First-principles data

Ca2 Ir2 Mg3 (C2/m, #12) was studied in r2SCAN, where its bare intraband plasma frequency ħω_p equals 3.73 eV, its smallest eigenvalue of the unscreened plasma frequency tensor equals 3.22 eV, its lowest plasmon excitation energy equals 8.54 eV, its quasi-static Q_LSPR (−ε1/ε2) at 633 nm equals 0.47, its solar absorptance of an opaque sample equals 40 % and its fraction of daylight transmitted by a 10-nm-thick film equals 35 %.
Br1 C2 Ca1 Yb1 (P-1, #2) was studied in r2SCAN, where its bare intraband plasma frequency ħω_p equals 2.40 eV, its smallest eigenvalue of the unscreened plasma frequency tensor equals 0.89 eV, its lowest plasmon excitation energy equals 2.31 eV, its width of the transparency window above the plasmon equals 0.00 eV, its solar absorptance of an opaque sample equals 66 % and its fraction of daylight transmitted by a 10-nm-thick film equals 81 %.
Nb2 Ta1 W1 (Fm-3m, #225) was studied in r2SCAN, where its bare intraband plasma frequency ħω_p equals 8.51 eV, its lowest plasmon excitation energy equals 14.16 eV, its solar absorptance of an opaque sample equals 33 %, its fraction of daylight transmitted by a 10-nm-thick film equals 21 % and its average interband dielectric loss factor ε″ over the 800–2500 nm band equals 12.
Within r2SCAN, Ta6AlSi (Pm-3) is found to have a bare intraband plasma frequency ħω_p of 4.36 eV, a lowest plasmon excitation energy of 20.17 eV, a solar absorptance of an opaque sample of 40 %, a fraction of daylight transmitted by a 10-nm-thick film of 17 % and an average interband dielectric loss factor ε″ over the 800–2500 nm band of 37.
Within r2SCAN, Eu1 Ge2 Ni2 (I4/mmm, #139) is found to have a bare intraband plasma frequency ħω_p of 4.02 eV, a smallest eigenvalue of the unscreened plasma frequency tensor of 3.55 eV, a quasi-static Q_LSPR (−ε1/ε2) at 633 nm of 0.16, a solar absorptance of an opaque sample of 43 %, a fraction of daylight transmitted by a 10-nm-thick film of 45 % and an average interband dielectric loss factor ε″ over the 800–2500 nm band of 30.
La4AgGa (P4/mcc) was studied in r2SCAN, where its bare intraband plasma frequency ħω_p equals 2.95 eV, its smallest eigenvalue of the unscreened plasma frequency tensor equals 2.28 eV, its lowest plasmon excitation energy equals 9.42 eV, its quasi-static Q_LSPR (−ε1/ε2) at 633 nm equals 0.63, its solar absorptance of an opaque sample equals 30 % and its fraction of daylight transmitted by a 10-nm-thick film equals 22 %.
Within r2SCAN, Ba1 In4 (I4/mmm, #139) is found to have a bare intraband plasma frequency ħω_p of 4.02 eV, a smallest eigenvalue of the unscreened plasma frequency tensor of 2.54 eV, a lowest plasmon excitation energy of 10.57 eV, a quasi-static Q_LSPR (−ε1/ε2) at 633 nm of 0.03, a solar absorptance of an opaque sample of 37 % and a fraction of daylight transmitted by a 10-nm-thick film of 16 %.
Ag1 Au3 Ba2 In4 (P-4m2, #115) was studied in r2SCAN, where its bare intraband plasma frequency ħω_p equals 4.28 eV, its smallest eigenvalue of the unscreened plasma frequency tensor equals 3.58 eV, its lowest plasmon excitation energy equals 9.80 eV, its quasi-static Q_LSPR (−ε1/ε2) at 633 nm equals 0.76, its solar absorptance of an opaque sample equals 35 % and its fraction of daylight transmitted by a 10-nm-thick film equals 31 %.